DFT results

At the r2SCAN meta-GGA level, Pd5Si3 [C2/c] shows a ⟨q_Bader⟩(Pd) of -0.42 e and a ⟨q_Bader⟩(Si) of 0.70 e.
At the HSE06 hybrid DFT level, a (112̄0)-oriented beta-Ba₃Y(BO₃)₃ surface (BaO termination above Ba, from the bulk band edges) shows a surface electron affinity of -1.41 eV.
According to PET-OMat-S (machine-learned potential), HfTiNi2Ge4 [P4mm] has an elastic stiffness c44 of 82.18 GPa, a polycrystalline Poisson's ratio ν (Hill average) of 0.273, an aggregate compressional wave velocity VP of 4.910 km s⁻¹, a transverse elastic wave velocity in the polycrystal of 2.744 km s⁻¹ and a Debye temperature from elastic constants of 365.8 K.
At the r2SCAN+rVV10 level, ThNi2P2 [P4/nmm] shows a net spin moment of 0.00 μB per atom.
According to MACE-MPA-0 (machine-learned potential), BaFe₂C₂ [I4/mmm] has an elastic stiffness c44 of 23.90 GPa, a polycrystalline Poisson's ratio ν (Hill average) of 0.294, an aggregate compressional wave velocity VP of 5.435 km s⁻¹, a transverse elastic wave velocity in the polycrystal of 2.937 km s⁻¹ and a Debye temperature from elastic constants of 401.6 K.
At the r2SCAN+U level, Rb₂UBr₆ [P2₁/c] shows a mean energy of the filled bromine 4p states measured from the valence band edge of -1.80 eV.
At the r2SCAN+rVV10 level, P-3m1 BaMg2P2(0001) on C2/c CaGa4O7(20-1) shows a work of separation of 1.85 J m⁻², a smallest cross-interface atomic separation of 1.96 angstrom and a dipole-induced potential shift at the interface of -0.0513 eV.
According to r2SCAN+U, Cr₅O₂(PO₄)₂ [P1̄] has a shortest P–O bond length of 1.50 angstrom and a shortest Cr–O bond length of 1.98 angstrom.
At the HSE06 hybrid DFT level, CaAg2P [Cm] shows a wavenumber of the lowest-lying optical phonon at the Brillouin zone centre (negative if imaginary) of 51.07 cm^-1.
According to CCSD(T) embedded in RPA+, palladium diffusing interstitially in gallium mononitride (neutral) (remark: this method missed its lab check) has a barrier height for (0 0 1) in-plane migration of 0.61 eV.
According to HSE06 + SOC, ordered Ba₀.₅Sr₁.₅Si [Pmc2₁] has an intrinsic a-axis thermopower at 600 K of -123 μV K⁻¹, an intrinsic a-axis thermopower at 900 K of -186 μV K⁻¹, an undoped thermopower at 300 K with ∇T along b of -582 μV K⁻¹, an undoped thermopower at 600 K with ∇T along b of -387 μV K⁻¹ and an undoped thermopower at 900 K with ∇T along b of -305 μV K⁻¹.
According to r2SCAN + SOC, positive charge carriers (holes) in BaBe₂Si₂O₇ [Pmn2₁] (remark: The holes are so heavy that they may hop rather than move in bands, which the calculation assumes) has a maximum PF/τ at 300 K of 11 ×10¹⁰ W/(m K² s), a maximum PF/τ at 600 K of 18 ×10¹⁰ W/(m K² s) and a maximum PF/τ at 900 K of 20 ×10¹⁰ W/(m K² s).
According to r2SCAN+rVV10, Sr₃In₂P₄ [Pnnm] (at 600 K) has a κ_lat (a axis) of 1.0 W/m-K, a lattice thermal conductivity κl in the b direction of 1.1 W/m-K and a LTC along the c-axis of 2.2 W/m-K.
At the r2SCAN+rVV10 level, C₁₄H₁₆N₆O₄ [P2₁] shows a shortest C–H bond length of 1.08 angstrom, a minimum N–N interatomic distance of 1.13 angstrom, a minimum C–C interatomic distance of 1.39 angstrom and a shortest C–O bond length of 1.39 angstrom.
At the r2SCAN meta-GGA level, Lu₂Au [Pnma] shows a bare plasma frequency ωpl of 2.21 eV, a Fermi-surface rms average of vF of 3.05 ×10⁵ m/s, a product of resistivity and mean free path of 34.4 ×10⁻¹⁶ Ω m², a ħω_p,min of 1.72 eV, a ħω_p (max) of 2.74 eV and a figure of merit ρλ along the optimal transport axis of 25.5 ×10⁻¹⁶ Ω m².
According to r2SCAN meta-GGA, Nd₂Cu₂Cd [P4/mbm] has an unscreened Drude plasma energy of 3.76 eV, a lowest of the three principal unscreened plasma energies of 3.67 eV, a lowest plasmon energy of 11.96 eV, a quasi-static Q_LSPR (−ε1/ε2) at 633 nm of 0.30, a solar absorptance at zero transmittance of 39 % and a VLT (10 nm film) of 35 %.
According to r2SCAN shifted to the HSE06 gap, Tl₃PbCu₂F₉ [C2/m] has a long-wavelength refractive index of 1.78, a high-frequency dielectric constant ε∞ of 3.18, a refractive index n (λ = 589 nm) of 1.82, a long-wavelength birefringence of 0.040, a refractive-index anisotropy at 589 nm of 0.047 and a Vd of 31.
At the r2SCAN meta-GGA level, NiAu4Zn2 [I4/mmm] shows a Ni 3d projected DOS at the Fermi level (states/eV per Ni atom) of 0.36, an Au 5d projected DOS at the Fermi level (states/eV per Au atom) of 0.063 and a Zn 3d projected DOS at the Fermi level (states/eV per Zn atom) of 0.003.
According to r2SCAN meta-GGA, a (101̄2)-oriented titanium(II) telluride surface [P6₃/mmc] (Te termination above 2 Ti) has an outward shift δz of outer Te atoms with respect to mid-slab of 0.16 angstrom.
At the r2SCAN meta-GGA level, Zn₃In₂Ga₄ [Fmmm] shows a ρλ along the worst axis of 10.5 ×10⁻¹⁶ Ω m².
According to DFT (PBEsol), the (111) surface of MgPt3 [Pm-3m] (4.5 Å film) has a surface energy γ of 1.79 J m⁻².
According to r2SCAN meta-GGA, FrRbTeF₆ [P3] has an enthalpy of formation of -2.63 eV atom⁻¹.
At the PET-OMat-S (machine-learned potential) level, TaAu₂ [Immm] (remark: without LO-TO splitting) shows a highest-frequency Γ mode without LO–TO splitting of 149 cm^-1.
According to r2SCAN meta-GGA, Y₃Ni₇B₂ [P6₃/mmc] has a shear modulus G of 73 GPa and a modulus of elasticity of 188 GPa.